Within r2SCAN+rVV10, Mg3Te2S in #131 is found to have a unit cell volume of 434.8 Å³ and a number of atoms in the cell of 12.
Within r2SCAN+rVV10, Cs2AgSbCl6 double perovskite is found to have a volume of the conventional unit cell of 1196 Å³ and a number of atoms in the cell of 40.
BaIrRhC2 in #119 was studied in r2SCAN-L, where its cell volume V (Z = 2) equals 162.7 Å³ and its volume per atom equals 16.27 Å³.
VMnRu2 in #123 was studied in DFT-r2SCAN, where its unit cell volume (4 atoms) equals 54.24 Å³.
PdPtAgAl in #139 was studied in DFT-HSE06, where its volume of the conventional unit cell (Z = 4) equals 243.0 Å³.
Within PW91, VN in P63mc is found to have a cell volume V (4 atoms) of 43.07 Å³.
Within DFT-PBEsol, Zr4CdAg in P4/mmm is found to have a unit cell volume of 125.4 Å³ and a number of atoms in the cell of 6.
Hf3W2MoB4 in #38 was studied in DFT-r2SCAN, where its cell volume V (20 atoms) equals 255.0 Å³.
SrCaHf2O6 in #44 was studied in MACE-MPA-0 (machine-learned potential), where its unit cell volume equals 270.5 Å³ and its number of formula units Z equals 2.
Within DFT-r2SCAN, ScTc2 in Fd-3m is found to have a conventional cell volume (Z = 8) of 403.9 Å³.
SrAl6HfO12 in C2 was studied in SevenNet-l3i5+D3(BJ) (machine-learned potential), where its cell volume V equals 477.2 Å³ and its number of atoms in the cell equals 40.
inverse perovskite Ca3SnO was studied in DFT-r2SCAN, where its cell volume V (5 atoms) equals 112.5 Å³.